{"formula": "TiVSi", "sg": "P4/nmm", "xc": "HSE06", "volume of the unit cell [Å³]": 85.08, "number of atoms in the cell": 6, "volume per atom [Å³]": 14.18}
{"formula": "CsGaH2", "sg": "Pnma", "xc": "r2SCAN", "volume of the unit cell [Å³]": 357.6, "number of formula units Z": 4}
{"formula": "ZnSe (zinc selenide)", "sg": "No. 166", "xc": "PET-MAD-S 1.6+D3(BJ) (machine-learned potential)", "volume of the unit cell (hexagonal axes) [Å³]": 293.5, "number of formula units Z": 6}
{"formula": "Ge5Sn", "sg": "No. 119", "xc": "LDA", "volume of the unit cell [Å³]": 283.2, "number of formula units Z": 2}
{"formula": "2H-aluminum phosphide", "xc": "PET-MAD-S 1.6 (machine-learned potential)", "volume of the unit cell (Z = 2) [Å³]": 82.38}
{"formula": "L10 iron platinum", "sg": "No. 123", "xc": "SevenNet-l3i5 (machine-learned potential)", "volume of the unit cell (Z = 1) [Å³]": 28.14}
{"formula": "Br2Cs2F4Hf", "sg": "No. 12", "xc": "PBEsol", "volume of the unit cell (18 atoms) [Å³]": 498.5}
{"formula": "InSe (indium monoselenide)", "sg": "No. 2", "xc": "HSE06+D3(BJ)", "volume of the unit cell (Z = 2) [Å³]": 99.81}
{"formula": "O8Sn3Zn2", "sg": "No. 186", "xc": "r2SCAN", "volume of the unit cell [Å³]": 314.9, "number of atoms in the cell": 26}
{"formula": "HfSe8Sn3", "sg": "No. 10", "xc": "PBE+D3(BJ)", "volume of the unit cell [Å³]": 304.8, "number of atoms in the cell": 12}
{"formula": "CuHfInPt", "sg": "No. 216", "xc": "r2SCAN", "volume of the unit cell (16 atoms) [Å³]": 270.6}
{"formula": "AsSbZn", "sg": "No. 33", "xc": "r²SCAN+D4", "volume of the unit cell (Z = 4) [Å³]": 319.4}
{"formula": "HfO5Sc2", "sg": "No. 63", "xc": "PET-MAD-S 1.6 (machine-learned potential)", "volume of the unit cell [Å³]": 429.0, "number of formula units Z": 4}
{"formula": "Cl6GeIn2", "sg": "No. 164", "xc": "r²SCAN+rVV10", "volume of the unit cell [Å³]": 226.3, "number of atoms in the cell": 9}
{"formula": "CNRuW3", "sg": "No. 5", "xc": "r²SCAN+SOC", "volume of the unit cell (12 atoms) [Å³]": 146.8}
{"formula": "Al4As3P", "sg": "No. 38", "xc": "PBEsol+D3(BJ)", "volume of the unit cell [Å³]": 347.4, "number of formula units Z": 2}
{"formula": "Ca3GeO", "sg": "No. 190", "xc": "r2SCAN", "volume of the unit cell (Z = 4) [Å³]": 421.6, "volume per atom [Å³]": 21.08}
{"formula": "AsB4P3", "sg": "No. 8", "xc": "PET-OMAD-S (machine-learned potential)", "volume of the unit cell [Å³]": 193.1, "number of atoms in the cell": 16}
{"formula": "Cu2SSnTe3Zn", "sg": "No. 1", "xc": "rev-vdW-DF2", "volume of the unit cell [Å³]": 219.0, "number of atoms in the cell": 8}
{"formula": "MnPt2Se6", "sg": "No. 162", "xc": "r2SCAN", "volume of the unit cell [Å³]": 209.5, "number of atoms in the cell": 9}
{"formula": "C4H12O3Si", "sg": "P21/c", "xc": "r²SCAN+rVV10", "volume of the unit cell (80 atoms) [Å³]": 689.6, "volume per atom [Å³]": 8.620}
{"formula": "CaN4Sr", "sg": "No. 141", "xc": "r2SCAN", "volume of the unit cell [Å³]": 343.9, "number of atoms in the cell": 24}
{"formula": "Li2BrI", "sg": "I-42d", "xc": "LDA", "volume of the unit cell [Å³]": 432.2, "number of atoms in the cell": 16, "volume per atom [Å³]": 27.01}
{"formula": "BGa3P4", "sg": "No. 160", "xc": "r2SCAN", "volume of the unit cell (hexagonal axes, 24 atoms) [Å³]": 434.2}